Simulation summary

We ran r2SCAN+rVV10 on Mo(PO4)2 (space group P-3m1) and found that its convex hull distance ΔE_hull is 85 meV per atom, its atomization energy per atom is 5.39 eV/atom and its calculated density is 3.68 g cm⁻³.
We ran r2SCAN+rVV10 on NaTl2CdCl5 (space group Cmc21) and found that its convex hull distance ΔE_hull is 48 meV per atom, its atomization energy per atom is 2.99 eV/atom, its calculated density is 4.93 g cm⁻³ and its E_form (SOC) is -1.425 eV/atom.
We ran r2SCAN+U on orthorhombic perovskite sodium manganese trifluoride and found that its convex hull distance ΔE_hull is 0.0 meV per atom and its calculated density is 3.55 g cm⁻³. Measurements on NaMnF3 (Pnma) find a density of 3.48 g/cm³.
When kapellasite (Cu3Zn(OH)6Cl2) is calculated with r2SCAN+rVV10, the convex hull distance ΔE_hull is 6 meV per atom, the atomization energy per atom is 3.71 eV/atom and the calculated density is 3.72 g cm⁻³.